DFT results

## In0.8Al0.13Zn0.07O1.47 glass
r2SCAN+rVV10 results
remark: a learned potential made the glass
phonon entropy Sph (T = 300 K): 2.57 k_B per atom
energy of zero-point motion: 63.5 meV atom⁻¹

## amorphous Si64Al36 oxynitride with 55% N
r2SCAN+rVV10 results
remark: a learned potential made the glass
phonon entropy Sph (T = 300 K): 1.40 k_B per atom
energy of zero-point motion: 104 meV atom⁻¹

## amorphous C56B44 at 2.977 g/cm³
r2SCAN+rVV10 results
remark: a learned potential made the glass; the glass is under strong stress
phonon entropy Sph (T = 300 K): 0.645 k_B per atom
energy of zero-point motion: 148 meV atom⁻¹

## Bi0.63Pb0.24Zn0.13O1.32 glass
r2SCAN+rVV10 results
remark: a learned potential made the glass; the cells have voids
phonon entropy Sph (T = 300 K): 3.72 k_B per atom
energy of zero-point motion: 47.2 meV atom⁻¹

## Zn0.74In0.13W0.13O1.32 glass
r2SCAN+rVV10 results
remark: a learned potential made the glass
phonon entropy Sph (T = 300 K): 2.80 k_B per atom
energy of zero-point motion: 61.2 meV atom⁻¹

## amorphous Si43N31H26 at 2.495 g/cm³
r2SCAN+rVV10 results
remark: a learned potential made the glass
phonon entropy Sph (T = 300 K): 1.29 k_B per atom
energy of zero-point motion: 133 meV atom⁻¹

## silicon aluminum zirconium oxynitride glass (Al/(Si+Al+Zr) = 0.35, Zr/(Si+Al+Zr) = 0.09, N/(N+O) = 0.34)
r2SCAN+rVV10 results
remark: a learned potential made the glass
phonon entropy Sph (T = 300 K): 1.55 k_B per atom
energy of zero-point motion: 99.0 meV atom⁻¹

## Ta0.72Si0.28O2.36 glass
r2SCAN+rVV10 results
remark: a learned potential made the glass
phonon entropy Sph (T = 300 K): 2.26 k_B per atom
energy of zero-point motion: 80.2 meV atom⁻¹